Calculated properties

Q: What does r2SCAN give for NbTaSi2P2 in P4mm?
A: The shear modulus is 105 GPa, the Young's modulus is 264 GPa, the Poisson ratio is 0.26, the density is 7.17 g/cm³, the hydrostatic bulk modulus is 179 GPa and the universal anisotropy index is 0.80.